Formula; Space group; Method; Unit cell volume (16 atoms) [Å³]
ZnAlGaSiAs4; I-4; DFT-HSE06; 356.9